Calculated properties

| crystal | symmetry | functional | remark | net moment per formula unit [μB] |
|---|---|---|---|---|
| D019 Fe₃Ga | - | DFT-r2SCAN | - | 7.38 |
| gadolinium sesquichloride | #12 | r2SCAN+rVV10 | - | 0.00 |
| silicon disulfide | #132 | DFT-HSE06 | - | 0.00 |
| KCrAsO₄ | #33 | PBE+U | - | 0.00 |
| ThSnF8 | Pm | r2SCAN+rVV10 | - | 0.00 |
| gallium orthophosphate | #82 | DFT-r2SCAN | - | 0.00 |
| MgIn₂SiAs₄ | #121 | DFT-r2SCAN | - | 0.00 |
| Ca₂PbZrO₆ | #148 | DFT-r2SCAN | - | 0.00 |
| VWIr₆ | #187 | DFT-r2SCAN | - | 0.00 |
| Zr₂CoCuGe₂ | #156 | DFT-r2SCAN | - | 0.00 |
| UAuAs₂ | #129 | DFT-PBEsol | another spin order may be lower | 2.06 |
| chromium(III) oxide | #71 | DFT-r2SCAN | not the ground state | 6.0 |
| YZrBi | #129 | DFT-PBE | - | 0.00 |
| Mn₃CoSi | #198 | DFT (LDA) | - | 3.22 |
| Ba₈ScHf₃Ta₄O₂₄ | #156 | DFT-r2SCAN | the magnetic order is undecided | 1.00 |
| PtNi2CoAl2 | P4mm | WC | another spin order may be lower | 1.40 |